[MPB, on r2SCAN with the gap of G0W0@r2SCAN] Be₂CN₄Si₃ [#119], gap: G0W0: minimum wavelength for anomalous GVD in a waveguide = 467 nm
[MPB, on r2SCAN with the gap of HSE06] Be₂Ga₄O₁₄SiSn₂ [#4]: minimum wavelength for anomalous GVD in a waveguide = 576 nm